Simulation summary

compound, experiment, method, remark, result
orthorhombic ScAlO3(001)/cubic InAs(110) junction, -, r2SCAN+rVV10 with HSE06 band edges, -, valence offset (film less substrate) -2.86 eV; conduction offset (film less substrate) 3.38 eV
P-AuBr(001)/cubic CrN(100) junction, -, r2SCAN+rVV10 with HSE06 band edges, -, valence offset (film less substrate) -0.76 eV; conduction offset (film less substrate) 0.13 eV
"tetragonal CuInS2(110)/tetragonal CuAlSe2(110) junction, lattice match 2", -, r2SCAN+rVV10 with dielectric-dependent hybrid r2SCAN band edges, -, valence offset (film less substrate) 0.12 eV
cubic GaP(100)/orthorhombic SrBi2Ta2O9(100) junction, -, r2SCAN+rVV10 with HSE06 band edges, -, valence offset (film less substrate) 2.16 eV; conduction offset (film less substrate) 0.63 eV
cubic SrTiO3(100)/tetragonal BaO2(001) junction, -, r2SCAN+rVV10 with HSE06 band edges, -, valence offset (film less substrate) -0.613 eV; conduction offset (film less substrate) -1.13 eV
P63/mmc YSF(0001) on R-3c Al2O3(0001), -, r2SCAN+rVV10 with HSE06 band edges, -, valence offset (film less substrate) 1.61 eV; conduction offset (film less substrate) -3.06 eV
tetragonal CaHI(001)/cubic SrN2O6(100) junction, -, r2SCAN+rVV10 with HSE06 band edges, -, valence offset (film less substrate) 3.12 eV; conduction offset (film less substrate) 1.25 eV
Fm-3m TmN(100) on P4mm BaTiO3(110), -, r2SCAN+rVV10 with HSE06 band edges, 4f levels left out, valence offset (film less substrate) 3.01 eV; conduction offset (film less substrate) 0.665 eV
antifluorite K2Te(111)/trigonal CaCd2As2(0001) junction, -, r2SCAN+rVV10 with HSE06 band edges, -, valence offset (film less substrate) -1.69 eV; conduction offset (film less substrate) 0.189 eV
monoclinic HfZrO4(001) [ferroelectric hafnia (100)]/orthorhombic Ca2Sn(001) junction, -, r2SCAN+rVV10 with HSE06 band edges, -, valence offset (film less substrate) -4.83 eV; conduction offset (film less substrate) 0.510 eV
orthorhombic RuSb2(110)/half-Heusler TaRuSb(110) junction, -, r2SCAN+rVV10 with HSE06 band edges, -, valence offset (film less substrate) 0.08 eV; conduction offset (film less substrate) -0.65 eV
cubic CaSe(100)/trigonal CaMg2As2(10-11) junction, -, r2SCAN+rVV10 with HSE06 band edges, -, valence offset (film less substrate) -1.17 eV; conduction offset (film less substrate) -0.162 eV
tetragonal BAsO4(100)/cubic InSb(110) junction, -, r2SCAN+rVV10 with HSE06 band edges, -, valence offset (film less substrate) -6.48 eV; conduction offset (film less substrate) 0.171 eV
"cubic BaZrO3(100)/cubic BaF2(110) junction, lattice match 2", -, r2SCAN+rVV10 with HSE06 band edges, -, valence offset (film less substrate) 2.12 eV; conduction offset (film less substrate) -2.03 eV
cubic Si(100)/hexagonal WS2(0001) junction, -, r2SCAN+rVV10 with HSE06 band edges, -, valence offset (film less substrate) 0.37 eV; conduction offset (film less substrate) -0.02 eV
F-43m InSb(100) on P21/c Ag2SiS3(001), -, r2SCAN+rVV10 with HSE06 band edges, -, valence offset (film less substrate) 1.62 eV; conduction offset (film less substrate) -0.80 eV
cubic NaF(100)/hexagonal WS2(0001) junction, -, r2SCAN+rVV10 with HSE06 band edges, -, valence offset (film less substrate) -3.29 eV; conduction offset (film less substrate) 4.04 eV
cubic CaO(100)/rhombohedral KLuS2(0001) junction, -, r2SCAN+rVV10 with HSE06 band edges, -, valence offset (film less substrate) -2.55 eV; conduction offset (film less substrate) -0.52 eV
"hexagonal AlN(10-10)/cubic GaN(100) junction, lattice match 2", "the interface of AlN with GaN: conduction band offset 1.45 eV (in size, (0001) face, AlN on GaN(0001), photoemission); the interface of AlN with GaN (hexagonal): valence band offset 0.6 eV (GaN's edge is the higher, film, GaN grown on AlN, photoemission)", r2SCAN+rVV10 with HSE06 band edges, -, valence offset (film less substrate) -0.405 eV; conduction offset (film less substrate) 2.24 eV
R3m MoS2(0001) on P-3m1 Ge2Sb2Te5(0001), -, r2SCAN+rVV10 with HSE06 band edges, -, valence offset (film less substrate) -0.90 eV; conduction offset (film less substrate) 0.17 eV
"monoclinic TiS3(001)/tetragonal SnO2(101) junction, lattice match 3", -, r2SCAN+rVV10 with HSE06 band edges, -, valence offset (film less substrate) 2.25 eV; conduction offset (film less substrate) 0.483 eV
tetragonal CdAs2(100)/cubic AlAs(111)A junction, -, r2SCAN+rVV10 with HSE06 band edges, -, valence offset (film less substrate) 0.629 eV; conduction offset (film less substrate) -0.442 eV
monoclinic La2SiO5(100)/monoclinic LuNbO4(010) junction, -, r2SCAN+rVV10 with HSE06 band edges, -, valence offset (film less substrate) 0.66 eV; conduction offset (film less substrate) 1.70 eV
P42/nmc HfO2(001) on Pnma Ca2Si(001), -, r2SCAN+rVV10 with HSE06 band edges, -, valence offset (film less substrate) -5.00 eV; conduction offset (film less substrate) 0.62 eV